Simulation summary

matlockite-type BaClF in P4/nmm | r²SCAN+rVV10 | unit-cell volume: 137.6 Å³ | number of atoms in the cell: 6